Simulation summary

* trigonal CoCu (P-3m1, trigonal): PBE cell volume V (8 atoms) 91.35 Å³
* monoclinic SrMgYWO<sub>6</sub> (Cm, monoclinic): PBEsol cell volume V (20 atoms) 254.3 Å³, volume per atom 12.71 Å³
* rhombohedral SrZnGe<sub>2</sub>O<sub>6</sub> (R-3, rhombohedral): r2SCAN cell volume V (hexagonal axes, Z = 3) 397.2 Å³
* orthorhombic FeNiCl<sub>4</sub> (Cmmm, orthorhombic): r2SCAN cell volume V 237.5 Å³, number of formula units Z 2
* Pt12ZnAl3 (P4/mmm): PET-OMat-S (machine-learned potential) cell volume V (16 atoms) 240.9 Å³
* rhombohedral In<sub>6</sub>GaP<sub>4</sub>As<sub>3</sub> (R3m, rhombohedral): r2SCAN+rVV10 cell volume V (hexagonal axes, Z = 3) 1084 Å³, volume per atom 25.80 Å³
* tetragonal ZnCd<sub>3</sub>S<sub>4</sub> (I-42m, tetragonal): MS1 cell volume V 386.7 Å³, number of formula units Z 2
* orthorhombic KLaNiN<sub>2</sub> (Pnma, orthorhombic): r2SCAN cell volume V (20 atoms) 380.4 Å³, volume per atom 19.02 Å³
* hexagonal Mg<sub>2</sub>Cu<sub>3</sub>Zn (P6<sub>3</sub>/mmc, hexagonal): r2SCAN cell volume V 172.7 Å³, number of formula units Z 2
* orthorhombic HgTiO<sub>2</sub>Cl<sub>2</sub> (Pmm2, orthorhombic): PBE+D3(BJ) cell volume V (Z = 1) 110.8 Å³
* Cs<sub>3</sub>HSe<sub>2</sub>O<sub>8</sub> phase III: r2SCAN cell volume V (Z = 2) 546.8 Å³
* tetragonal VPt<sub>8</sub> (I4/mmm, tetragonal): r2SCAN cell volume V (18 atoms) 269.6 Å³
* tetragonal ZrVN<sub>2</sub> (P4/mmm, tetragonal): PBEsol cell volume V (4 atoms) 41.47 Å³, volume per atom 10.37 Å³
* AlB5P6 (P-6m2): PBE+D3(BJ) cell volume V 203.1 Å³, number of atoms in the cell 12
* Fr₂UBr₆ (Fm3̄m, #225): r2SCAN+U cell volume V (Z = 4) 1455 Å³
* triclinic InSb<sub>2</sub>Se (P-1, triclinic): r2SCAN cell volume V (Z = 2) 277.9 Å³, volume per atom 34.73 Å³